At the r²SCAN+rVV10 level, Cs2Cd3Te4 [Ibam, No. 72] shows an effective hole mass mh* along the direction of smallest mass of 0.35 m0, a maximum eigenvalue of the hole effective-mass tensor of 2.18 m0, a DOS effective mass md* for holes of 1.11 m0, a separation ΔE between the top valence band and the next lower band at the hole band edge of 0.12 eV, a smallest separation ΔE_min to the next band for near-edge hole states of 0.03 eV and a magnitude of the exchange splitting of the valence band edge of 0.00 eV.